Calculations on Cs2BaCd2Se4 (C2/m) with PET-OMat-S (machine-learned potential) yield a bulk modulus B of 17 GPa. With PET-OMat-S (machine-learned potential), we obtain for TaRhNi2 (P4/mmm) a bulk modulus B of 224 GPa.